First-principles data

Compound & Symmetry & Case & Functional & Mean isomer shift against InSb [mm/s] \\
\hline
Sr$_5$Sb$_3$O & I4/mcm & 121Sb Mössbauer spectrum & r²SCAN+rVV10 & 1.03 \\
Ba$_3$Pd$_2$Sb$_3$ (barium palladium antimonide) & Cmcm & 121Sb Mössbauer spectrum & r²SCAN+rVV10 & 0.65 \\
YZn$_3$Sb$_3$ (yttrium zinc antimonide) & P6$_3$/mmc & 121Sb Mössbauer spectrum & r²SCAN+rVV10 & 1.50 \\